Computed values

Crystal, Symmetry, Method, Result
BaIr2As2, C2/c, r2SCAN meta-GGA, CIELAB lightness L* 71; CIELAB red-green coordinate a* 2; b* (CIELAB color) 1; chroma (C*ab) 2
ScZrFe2, P4/mmm, r2SCAN meta-GGA, CIELAB lightness L* 75; CIELAB red-green coordinate a* -1; b* (CIELAB color) 0.00; chroma (C*ab) 1
Cr4PtGa17, F-43m, r2SCAN meta-GGA, mean atomic volume 16.5 Å³/atom
K3LaPu2S6, C2/m, r2SCAN+rVV10, net magnetization 0.83 μB per atom